DFT results

| Compound | Symmetry | Functional | Ir 5d PDOS at E_F (states/eV/Ir atom) | Sn 5s PDOS at E_F (states/eV/Sn atom) | Sn 5p PDOS at E_F (states/eV/Sn atom) | Ge 4s PDOS at E_F (states/eV/Ge atom) | Ge 4p PDOS at E_F (states/eV/Ge atom) |
|---|---|---|---|---|---|---|---|
| hexagonal SnIr2Mg4Ge | P-6m2 | r²SCAN | 0.40 | 0.032 | 0.43 | 0.037 | 0.43 |